Simulation summary

1. cubic MgCdIn₄Se₈ [F-43m, No. 216]: r2SCAN least direct gap in r2SCAN, from whose bands the model starts 1.12 eV